Q: What does HSE06 give for LiAgSc₂S₄ (I4̄, #82)?
A: The calculated band gap is 3.04 eV.

Task: estimate the r²SCAN result for Zr₂Se₃ (C2/m, #12).
Answer: shear modulus 42 GPa and Young's modulus 105 GPa

Task: estimate the HSE06+D3(BJ) result for VNO₂F₆ (Cmmm, #65) (at 4 GPa).
Answer: volume 11.1 Å³/atom

Q: What does PET-OMat-S (machine-learned potential) give for a Te substitutional on As (site 1 of 2) in La₅As₄Sb (Immm, #71) (1 in 12)?
A: The substitution energy is -0.74 eV.

Q: What does non-SCC DFTB (tight binding) give for BN (F-43m) (-1.5% uniaxial strain along [111], other dimensions held)?
A: The energy relative to the unstrained cell is 3.240 meV/atom and the uniaxial stress, positive in tension is -11.24 GPa.

Task: estimate the r²SCAN result for RbBrF₂ (P6₃/mmc, #194).
Answer: electron mass (in the ab plane) 1.7 m_e and electron mass (along c) 0.78 m_e

Task: estimate the r²SCAN result for La₉Sn₃N₂ (P3̄m1, #164).
Answer: bulk modulus 54 GPa

Q: What does HSE06+D3 give for CH₄N₂S (P2₁/c, #14) (at 8 GPa) (remark: doubtful: two programs disagree under rVV10)?
A: The calculated band gap is 4.78 eV.

Q: What does r2SCAN+U+rVV10 give for CsTl₂CuCl₅ (I422, #97)?
A: The band centre from the valence band top (filled shells, Cu 3d) is -3.71 eV, the electrons per atom (filled shells, Cl 3p) is 5.5 and the band centre from the valence band top (filled shells, Cl 3p) is -2.01 eV.

Task: estimate the GGA-PBEsol result for YZrZn₂ (P4/mmm, #123).
Answer: volume 19.7 Å³/atom

Q: What does GGA-PBEsol give for Hf₃C₂ (P3̄m1, #164)?
A: The elastic constant C33 is 284.7 GPa, the elastic constant C44 is 36.03 GPa and the Poisson's ratio (Hill average) is 0.312.

Q: What does SevenNet-0 (machine-learned potential) give for CuIn (P63/mmc)?
A: The energy of formation is 0.02 eV/atom.